Y2CoNi2 intermetallic [Immm, no. 71] by r2SCAN -> energy above hull 46 meV/atom, cohesive energy 4.72 eV/atom, states at Fermi level 0.64 per eV per atom, unenhanced Sommerfeld coefficient 7.60 mJ/(mol K²), density 6.60 g/cm³
Mg2InAl intermetallic [P4/mmm, no. 123] by r2SCAN -> energy above hull 45 meV/atom, cohesive energy 2.40 eV/atom, states at Fermi level 0.36 per eV per atom, unenhanced Sommerfeld coefficient 3.40 mJ/(mol K²), density 3.80 g/cm³
SrLa5Zn4 intermetallic [P4/mmm, no. 123] by r2SCAN -> energy above hull 30 meV/atom, cohesive energy 2.97 eV/atom, states at Fermi level 0.81 per eV per atom, unenhanced Sommerfeld coefficient 19.1 mJ/(mol K²), density 5.69 g/cm³
YNiRuGa2 intermetallic [I-4m2, no. 119] by r2SCAN -> energy above hull 23 meV/atom, cohesive energy 4.70 eV/atom, states at Fermi level 0.52 per eV per atom, unenhanced Sommerfeld coefficient 6.15 mJ/(mol K²), density 7.60 g/cm³